Within r²SCAN, hexagonal Zr$_{3}$W$_{2}$N$_{5}$ (space group P$\bar{6}$m2) is found to have a volume of the unit cell (10 atoms) of 113.8 Å³.

Within GFN1-xTB (tight binding), ZrS2 (space group P42/nmc) is found to have a unit cell volume (Z = 2) of 125.7 Å³.

rock-salt TiN (space group Fm-3m) was studied in AM05, where its unit cell volume (Z = 4) equals 74.00 Å³.

monoclinic Al$_{3}$Ga$_{2}$InAsP$_{5}$ (space group Cm) was studied in GGA-PBEsol, where its cell volume equals 516.0 Å³ and its number of atoms in the cell equals 24.

orthorhombic AuTa$_{3}$ (space group Cmmm) was studied in PET-OMat-S (machine-learned potential), where its volume of the conventional unit cell (8 atoms) equals 143.7 Å³.

trigonal Ga$_{3}$B$_{3}$As$_{4}$Sb$_{2}$ (space group P3m1) was studied in MACE-MPA-0 (machine-learned potential), where its unit cell volume equals 241.5 Å³ and its number of formula units Z equals 1.

Within optB88-vdW, orthorhombic Ag$_{2}$NbS$_{8}$P$_{2}$ (space group Pnma) is found to have a cell volume of 2239 Å³ and a number of atoms in the cell of 104.

Within r2SCAN+rVV10, Hg2SiO4 (space group Fddd) is found to have a cell volume V (Z = 8) of 771.7 Å³.